Q: What does r2SCAN+D3(BJ) give for C10H8N6 (P21/c) (+1.12% shear strain between [100] and [010])?
A: The energy relative to the unstrained cell is 0.027 meV/atom and the shear stress is 0.087 GPa.

Q: What does PET-OMat-S+D3(BJ) (machine-learned potential) give for ZnTe (F-43m) (+1.5% shear strain between [001] and [110])?
A: The energy relative to the unstrained cell is 0.539 meV/atom and the shear stress is 0.404 GPa.